Computed values

[r²SCAN] CaLa4Ru2 [P21/m]: Ca local moment = 0.03 μ_B